First-principles data

cubic HfC$_{12}$ (Fm$\bar{3}$m) was studied in PBEsol, where its cell volume V (Z = 4) equals 361.2 Å³ and its volume per atom equals 6.947 Å³.
K2CdSnS4 (I-42m) was studied in PBEsol, where its cell volume V equals 397.1 Å³, its number of formula units Z equals 2 and its volume per atom equals 24.82 Å³.
trigonal RbRhS$_{2}$ (P$\bar{3}$m1) was studied in vdW-DF-cx, where its cell volume V (Z = 1) equals 84.38 Å³.
Within PBE+D3(BJ), trigonal InGaS$_{2}$ (P$\bar{3}$m1) is found to have a cell volume V of 190.5 Å³ and a number of formula units Z of 2.
tetragonal Ta$_{3}$Si$_{2}$ (P4/mbm) was studied in r2SCAN, where its cell volume V (10 atoms) equals 156.2 Å³ and its volume per atom equals 15.62 Å³.
Within PET-OMat-S (machine-learned potential), scheelite strontium tungstate (I4$_{1}$/a) is found to have a cell volume V of 368.0 Å³ and a number of atoms in the cell of 24.
monoclinic sodium hexatitanate (C2/m) was studied in HSE06, where its cell volume V equals 509.0 Å³ and its number of atoms in the cell equals 42.
trigonal KSc$_{3}$Zr$_{2}$N$_{6}$ (P$\bar{3}$m1) was studied in r2SCAN, where its cell volume V equals 153.4 Å³, its number of atoms in the cell equals 12 and its volume per atom equals 12.78 Å³.
Within vdW-DF-cx, monoclinic YLuGa$_{2}$Te$_{6}$ (Cm) is found to have a cell volume V (20 atoms) of 665.3 Å³.
Within r2SCAN, orthorhombic ScNb$_{2}$Al$_{3}$ (Cmmm) is found to have a cell volume V (Z = 2) of 208.3 Å³ and a volume per atom of 17.36 Å³.
cristobalite-type germania (P4$_{1}$2$_{1}$2) was studied in r2SCAN, where its cell volume V (Z = 4) equals 176.4 Å³.
Within PET-MAD-S 1.6 (machine-learned potential), trigonal ordered CdS$_{0.5}$Se$_{0.5}$ (P3m1) is found to have a cell volume V of 216.2 Å³ and a number of atoms in the cell of 8.
monoclinic Y$_{2}$In$_{2}$Se$_{5}$S (Cm) was studied in r²SCAN+D3(BJ), where its cell volume V (20 atoms) equals 562.5 Å³ and its volume per atom equals 28.12 Å³.
Within SevenNet-0 (machine-learned potential), InNaSe (P4/mmm) is found to have a cell volume V of 99.15 Å³ and a number of atoms in the cell of 3.
Within r2SCAN, SbNO (I212121) is found to have a cell volume V of 240.2 Å³ and a number of atoms in the cell of 12.
Sr3CdO4 (Pm-3m) was studied in r2SCAN, where its cell volume V equals 129.0 Å³ and its number of formula units Z equals 1.